{"compound": "Ni₂La₂GeSi", "space_group": "P-6m2", "method": "DFT (LDA)", "unit-cell volume (6 atoms) [Å³]": 118.5}
{"compound": "HfTi3Ru4", "space_group": "Im-3m", "method": "DFT-r2SCAN", "unit-cell volume (16 atoms) [Å³]": 241.1}